First-principles data

| Compound | Space group | Case | Theory | Remark | Result |
|---|---|---|---|---|---|
| Sr2SnO4 (strontium orthostannate) | Cmce | - | r2SCAN meta-GGA | - | volume 15 Å³/atom |
| KS (dipotassium disulfide) | P6_3/mmc | started as NiAs type | GGA-PBEsol | - | volume 27 Å³/atom |
| HfOY3 | Pm-3m | - | HSE06 hybrid DFT | doubtful: it includes the strain energy of another functional's geometry | formation energy -1.0 eV/atom |
| Au4In2Sr3 | C2/m | - | r2SCAN meta-GGA | - | formation energy -0.7 eV/atom |
| AsLa2Sn | Cmcm | - | r2SCAN+rVV10 | - | interband ε2 (3 eV) 12; interband ε2 (5 eV) 7.7 |
| Cu2HfTe4Zn | P-42m | - | r2SCAN+rVV10 | - | formation energy -0.5 eV/atom |
| Rh3PbH | Pm-3m | - | r2SCAN meta-GGA | - | states at Fermi level with spin-orbit coupling 0.53 per eV per atom |
| GeSiSn | C2/m | - | BEEF-vdW | - | volume 27 Å³/atom |